Calculated properties

Compound	Space group	Case	Theory	Remark	Result
Mo25As19	Cm	-	r2SCAN	-	theoretical bandgap 0.00 eV
trigonal DyTmCu₂O₄ (dysprosium thulium copper oxide)	No. 164	-	r2SCAN	-	electron effective mass 0.77 m_e
tetragonal ZrNi₄As₂ (zirconium nickel arsenide)	No. 136	-	PBEsol+DMFT at 600 K with a fixed double counting, paramagnetic	-	band gap of the paramagnetic state from DMFT 0.0 eV; mass renormalisation factor within DMFT 1.37; linear specific-heat coefficient γ (DMFT, per f.u.) 22.3 mJ/(mol K²); maximum DMFT instantaneous local moment √⟨m_z²⟩ 0.99 μ_B; largest dynamically screened local magnetic moment along a single axis in the paramagnetic phase (DMFT) 0.09 μ_B
orthorhombic LaInS₃ (lanthanum indium sulfide)	No. 62	-	r2SCAN + SOC	The undoped crystal's own electrons and holes change the coefficient by 10 μV/K or more up to 10¹⁸ per cm³ at 900 K, and the second set's often at heavier doping and lower temperature too. Those values hang on the gap, and on giving electrons and holes the same relaxation time. r2SCAN usually makes a gap too narrow. HSE06 gives these bands a gap of 1.79 eV	thermoelectric power of the undoped crystal parallel to the a axis at 900 K 109 μV K⁻¹; undoped b-axis Seebeck coefficient at 900 K -374 μV K⁻¹; Seebeck tensor component Scc at 900 K without doping -696 μV K⁻¹
θ-aluminium oxide	No. 12	Tm_Al, Wyckoff position 4i (0.34, 0, 0.18), at the chemical potential limit that most favours the defect	r2SCAN with HSE06 band edges	-	formation energy in the 0 charge state with the Fermi level at the valence band maximum 1.84 eV
rhombohedral Y-Cu-Zn compound Y₃Cu₈Zn	No. 160	-	r2SCAN	-	interband imaginary permittivity ε″ at 3 eV 12; interband imaginary permittivity ε″ at 5 eV 6.8
triclinic Y₆NiBr₁₀ (yttrium nickel bromide)	No. 2	Se_Br (site 4 of 5), substitution level 1/20	PBEsol	doubtful	theoretical max. energy gap near EF 0.295 eV
trigonal ordered GaTe₀.₂₅Se₀.₅S₀.₂₅	No. 156	Sb_S, substitution level 1/4	r2SCAN+D3(BJ)	doubtful	ΔE_sub 1.94 eV